DFT results

PET-OMat-S (machine-learned potential) gives ThAu2 (P6/mmm) a volume of the unit cell (3 atoms) of 68.45 Å³.
r2SCAN meta-GGA gives TaMo2C2 (P63cm) a volume of the unit cell (60 atoms) of 716.4 Å³.
SCAN predicts that L12 LiAu3 has a volume of the unit cell (Z = 1) of 64.43 Å³ and a volume per atom of 16.11 Å³.
PET-OMat-S (machine-learned potential) predicts that ordered YHf0.75Zr0.25As (C2/m) has a volume of the unit cell of 529.3 Å³ and a number of atoms in the cell of 24.
MACE-MPA-0 (machine-learned potential) gives PaSO (F-43m) a volume of the unit cell (Z = 4) of 221.1 Å³ and a volume per atom of 18.42 Å³.
DFT (PBEsol) gives TaMoNiAl (F-43m) a volume of the unit cell (16 atoms) of 231.1 Å³.
r²SCAN+U+rVV10 gives CdInVCl6 (C2) a volume of the unit cell (18 atoms) of 488.5 Å³.
SevenNet-l3i5+D3(BJ) (machine-learned potential) predicts that LaSiGeTaO8 (I-4m2) has a volume of the unit cell of 294.4 Å³ and a number of formula units Z of 2.
DFT (PBEsol) gives ordered InAlSe0.5S2.5 (C2) a volume of the unit cell of 400.2 Å³, a number of atoms in the cell of 20 and a volume per atom of 20.01 Å³.
rVV10 gives C9H7P3 (P-1) a volume of the unit cell of 492.3 Å³, a number of formula units Z of 2 and a volume per atom of 12.96 Å³.
r2SCAN meta-GGA predicts that Ba2RhTaSe6 (P-3m1) has a volume of the unit cell (10 atoms) of 264.5 Å³.
r2SCAN meta-GGA gives PdBe (P213) a volume of the unit cell (8 atoms) of 92.08 Å³.
r2SCAN meta-GGA predicts that Y3CF3 (R-3) has a volume of the unit cell (hexagonal axes) of 670.3 Å³ and a number of atoms in the cell of 42.
r2SCAN meta-GGA predicts that TiO2 (Fd-3m) has a volume of the unit cell (Z = 8) of 581.3 Å³ and a volume per atom of 24.22 Å³.
PET-OMAD-S (machine-learned potential) predicts that PtPdGeSi (Pm) has a volume of the unit cell (8 atoms) of 122.8 Å³ and a volume per atom of 15.35 Å³.
PET-OMat-S (machine-learned potential) gives cubic BaSnO3 a volume of the unit cell of 73.51 Å³ and a number of atoms in the cell of 5.
DFT (PBE) gives WGeSi (I4mm) a volume of the unit cell (6 atoms) of 87.24 Å³ and a volume per atom of 14.54 Å³.
PET-OMAD-S (machine-learned potential) predicts that ZrSi2C3 (I-4m2) has a volume of the unit cell (12 atoms) of 146.0 Å³.
DFT (PBE) predicts that MgGeN2 (P3m1) has a volume of the unit cell of 49.31 Å³, a number of atoms in the cell of 4 and a volume per atom of 12.33 Å³.
r2SCAN meta-GGA predicts that Cs5TaCu2P4 (P21/c) has a volume of the unit cell of 1630 Å³ and a number of formula units Z of 4.
SevenNet-l3i5 (machine-learned potential) predicts that Cu2CdGeSe2Te2 (C2) has a volume of the unit cell (Z = 2) of 424.3 Å³ and a volume per atom of 26.52 Å³.
SCAN gives Cd2AgAl (F-43m) a volume of the unit cell of 301.5 Å³ and a number of formula units Z of 4.
r2SCAN meta-GGA predicts that YIrCuSi2 (I-4m2) has a volume of the unit cell of 160.9 Å³, a number of formula units Z of 2 and a volume per atom of 16.09 Å³.
r2SCAN meta-GGA gives Rh3Pt5 (P4/mmm) a volume of the unit cell (8 atoms) of 118.4 Å³ and a volume per atom of 14.80 Å³.